First-principles data

Calculations on Zr2Ni3CuAl2 [P3m1] with r²SCAN yield a cell volume V of 117.4 Å³, a number of atoms in the cell of 8 and a volume per atom of 14.68 Å³. Calculations on CsBa2Bi2O7 [I4/mmm] with PBEsol yield a cell volume V (24 atoms) of 413.8 Å³. With MS0, we obtain for Ga4AlP4As [I-4m2] a cell volume V (20 atoms) of 418.9 Å³. With r2SCAN+rVV10, we obtain for BiOS [I4/mmm] a cell volume V of 223.4 Å³, a number of atoms in the cell of 12 and a volume per atom of 18.62 Å³.